When tetragonal Sr$_2$Au$_3$Sn$_4$Ge (P$\bar{4}$m2, no. 115) is calculated with r2SCAN, the DOS at the Fermi level is 0.32 per eV per atom.
When I4/mmm Ba4Sb2O(001) on P-421m BaTe3(001) is calculated with r²SCAN+rVV10, the work of separation W$_{sep}$ is 0.692 J m-2, the shortest interatomic distance across the interface is 2.86 angstrom and the interface dipole potential step ΔV is -1.21 eV.